Simulation summary

| formula | space group | system | functional | remark | result |
|---|---|---|---|---|---|
| Ag2SnSe2S | Cmc21, orthorhombic | - | r2SCAN+rVV10 | - | shear modulus G 11.0 GPa; Young's modulus of elasticity 30.8 GPa; Poisson's ratio ν 0.39; crystallographic density D_x 5.58 g/cc; bulk modulus under hydrostatic loading 46.2 GPa; A^U 0.47 |
| amorphous Al25Si12.5O62.5 | - | hafnium atom occupying an aluminum site | HSE06 hybrid DFT | this method missed its lab check; a learned potential made the glass; HSE06 spreads holes too much in silica | site-to-site standard deviation of the vertical transition level (0 → +1) relative to the valence band maximum 0.40 eV; site-to-site standard deviation of the vertical transition level (-1 → 0) relative to the valence band maximum 1.24 eV |
| BaSr2MnSe4 | Cmcm, orthorhombic | - | r2SCAN meta-GGA | - | mean-field transition temperature T_MF 132 K; Weiss constant θ -152 K; magnon bandwidth 15 meV |
| TaPt2Ag | P4/mmm, tetragonal | in the HfPt2Ag lattice | r2SCAN meta-GGA | - | average distance from each atom to its closest neighbor 2.786 Å; ⟨d⟩ from the Ta site to its 10 NNs 2.808 Å |